Computed values

compound; space group; case; method; result
Na4LiReO6; C2/m; -; r2SCAN; energy spacing of the two uppermost valence bands 0.03 eV
Mg2MnAl3; Cmcm; -; r2SCAN; formation energy -0.15 eV atom⁻¹
OsBr3Cl2; P-1; -; r²SCAN+rVV10; ΔE to next VB (same spin) 0.07 eV
Ti3VC2Sb2; P3m1; -; Eliashberg theory (on r²SCAN's linear response, with PBEsol's spin-orbit correction); "linear specific heat coefficient γel (r2SCAN, incl. any SOC correction) 10.72 mJ/(mol K²); r2SCAN superconducting critical temperature from the anisotropic Eliashberg equations with any spin–orbit coupling (SOC) correction applied 0.3 K; electron-phonon coupling strength 0.36; superconducting critical temperature Tc from the isotropic Eliashberg equations 0.2 K; clean-limit London penetration depth (r2SCAN, with any spin-orbit correction) 55 nm; intrinsic coherence length ξ0 (r²SCAN, SOC-corrected where applicable) 2644 nm"
Li4TaN3; Ibca; T = 600 K; r2SCAN; "κL 3.3 W/(m·K); phonon thermal conductivity of the isotopically pure crystal 3.3 W/(m·K); lattice thermal conductivity including grain-boundary scattering (100 nm grains) 2.7 W/(m·K); lattice contribution to the thermal diffusivity 0.92 mm²/s; isochoric heat capacity Cv 3.60 MJ/(m³ K); heat-capacity-weighted anharmonic phonon linewidth as a percentage of frequency 4.2"
Sc4PSe3; Cmmm; -; r2SCAN; "width of the hyperbolic frequency range 0.00 eV; absorptive part ε2 of the interband dielectric function averaged from 800 to 2500 nm 14"
CaRh3Ge7; R-3c; -; r2SCAN; "second-highest principal plasma energy divided by the highest 1; solar-weighted absorptance of a planar surface 46 %; daylight transmittance at a film thickness of 10 nm 20 %; plasmonic FOM (−Re ε/Im ε) at 633 nm 0.00; reflectivity at 633 nm 52 %; reflectance contrast between polarisations at 633 nm 1 points"
SrSn3Sb4; Pnma; -; r²SCAN+rVV10; density of states at the Fermi level with spin-orbit coupling 0.02 per eV per atom
YAlSe3; R3m; -; r²SCAN+rVV10; magnetization M 0.00 Bohr magnetons per atom
tetragonal spinel Mn3O4; -; -; HSE06; calculated smallest direct gap 2.81 eV
Al2BiP; I-42d; (211) facet; r²SCAN+rVV10; surface energy per unit area 0.87 J/m^2
Bi2CrS4; C2/m; -; r2SCAN; "plasma frequency 0.60 eV; Fermi-surface rms average of vF 2.14 ×10⁵ m/s; ρ0λ product 313 ×10⁻¹⁶ Ω m²; minimum plasma frequency 0.35 eV; maximum plasma energy ħω_p 0.77 eV; ρ × λ (best axis) 219 ×10⁻¹⁶ Ω m²"
ThOS; P4/nmm; -; r2SCAN; "O NQCC (absolute value) 0.385 MHz; highest NQR transition frequency for O 0.115 MHz; Vzz(S) -2.19 ×10²¹ V/m²; quadrupole asymmetry parameter for sulfur 0.00; S NQCC (absolute value) 3.67 MHz; highest NQR transition frequency for S 1.84 MHz"
CaVF4; I4_1md; T = 300 K; r²SCAN+U; "κL 5.8 W/(m·K); phonon thermal conductivity of the isotopically pure crystal 5.8 W/(m·K); lattice thermal conductivity including grain-boundary scattering (100 nm grains) 4.7 W/(m·K); lattice contribution to the thermal diffusivity 2.3 mm²/s; isochoric heat capacity Cv 2.52 MJ/(m³ K); heat-capacity-weighted anharmonic phonon linewidth as a percentage of frequency 2.5"
RbPbMn2Br8; P-3; -; r2SCAN; energy width of the spin-wave spectrum 31 meV
P-3m1 PtS2(0001)/R-3m TlBiS2(0001) heterostructure; -; -; r²SCAN+rVV10 with HSE06 band edges; valence-band edge of PtS2 above that of TlBiS2 -1.09 eV